First-principles data

1. Sr5O4 (I4/m): r²SCAN number of interstitial electrons per formula unit 0.82
2. tetragonal titanium beryllide: r²SCAN number of interstitial electrons per formula unit 12.44